Al2SSe2 in Cc was studied in r²SCAN, where its lowest optical phonon at the zone centre (negative if imaginary) equals 74.01 cm⁻¹, its mean electronic relative permittivity equals 4.988 and its long-wavelength refractive index (mean over directions) equals 2.233. InAu2Sb in P4/mmm was studied in PBEsol, where its lowest optical phonon at the zone centre (negative if imaginary) equals 24.64 cm⁻¹. Ba2H3Cl in P-3m1 was studied in SevenNet-0 (machine-learned potential), where its lowest optical phonon at the zone centre (negative if imaginary) equals 77.43 cm⁻¹. Within PBEsol, KYS2 in R-3m (+2% biaxial strain in the (11-20) plane, other dimensions held) is found to have a lowest optical phonon at the zone centre (negative if imaginary) of 92.14 cm⁻¹, a mean electronic relative permittivity of 4.901 and a long-wavelength refractive index (mean over directions) of 2.214. Ca4Pd4ZnCd in C2/m was studied in r²SCAN, where its lowest optical phonon at the zone centre (negative if imaginary) equals 63.54 cm⁻¹. Within PBEsol, Zr2Ir3Cd2 in R-3m ([1-100] axis strained uniaxially by -1.2%) is found to have a lowest optical phonon at the zone centre (negative if imaginary) of 70.69 cm⁻¹. Nb2Ag in I4/mmm was studied in BEEF-vdW, where its lowest optical phonon at the zone centre (negative if imaginary) equals 103.5 cm⁻¹. PbCdSn2Se4 in C2/m was studied in PET-MAD-S 1.6 (machine-learned potential), where its lowest optical phonon at the zone centre (negative if imaginary) equals 31.28 cm⁻¹. Within r²SCAN, Sn3Pb5 in P-43m is found to have a lowest optical phonon at the zone centre (negative if imaginary) of 11.46 cm⁻¹. Sc2CuAl3 in P-6m2 was studied in PBEsol, where its lowest optical phonon at the zone centre (negative if imaginary) equals -35.81 cm⁻¹. Within r²SCAN, Zr4NiCu in Cmmm (constrained to the Zr4PdCu lattice) is found to have a lowest optical phonon at the zone centre (negative if imaginary) of 34.06 cm⁻¹. Within PBEsol, TiRu2RhAl2 in Cmmm (+2.4% uniaxial strain along [010], other dimensions held) is found to have a lowest optical phonon at the zone centre (negative if imaginary) of 125.8 cm⁻¹. MgSnTe2 in R-3m (at 0.5 GPa) was studied in PET-OMAD-S (machine-learned potential), where its lowest optical phonon at the zone centre (negative if imaginary) equals 48.72 cm⁻¹. Within EAM (force field), Cu4PtAl5 in P4/mmm (remark: doubtful: it relaxed to a cell whose proportions differ from the given one's by over 8%) is found to have a lowest optical phonon at the zone centre (negative if imaginary) of 54.02 cm⁻¹. Within r²SCAN, FeCo2In4 in I4/mmm (remark: doubtful) is found to have a lowest optical phonon at the zone centre (negative if imaginary) of 37.34 cm⁻¹. Within r2SCAN+D3(BJ)-ATM, BiGaO3 in Pcca is found to have a lowest optical phonon at the zone centre (negative if imaginary) of 23.21 cm⁻¹, a mean electronic relative permittivity of 4.790 and a long-wavelength refractive index (mean over directions) of 2.189. LuAgO in P4/nmm was studied in HISS, where its lowest optical phonon at the zone centre (negative if imaginary) equals 38.07 cm⁻¹. Cs2CdGeCl6 in Fm-3m was studied in vdW-DF3-opt2, where its lowest optical phonon at the zone centre (negative if imaginary) equals 30.95 cm⁻¹. BaSiF6 in R-3m was studied in PBEsol, where its lowest optical phonon at the zone centre (negative if imaginary) equals 22.32 cm⁻¹. Within PET-OMat-S (machine-learned potential), In2AlGaS4 in P1 (constrained to the In2AlGaSe4 lattice) is found to have a lowest optical phonon at the zone centre (negative if imaginary) of 23.67 cm⁻¹. KPbIrH6 in F-43m was studied in HSE06, where its lowest optical phonon at the zone centre (negative if imaginary) equals 44.34 cm⁻¹. Within SevenNet-l3i5 (machine-learned potential), Nb2TiTa2C5 in R3m is found to have a lowest optical phonon at the zone centre (negative if imaginary) of 76.74 cm⁻¹. Cr3Si-type Nb3Rh (biaxial ε∥ = +1.5%, (001) plane) was studied in HSE12+SOC, where its lowest optical phonon at the zone centre (negative if imaginary) equals 105.6 cm⁻¹. BaRu2C2 in I4/mmm was studied in r²SCAN, where its lowest optical phonon at the zone centre (negative if imaginary) equals 67.13 cm⁻¹.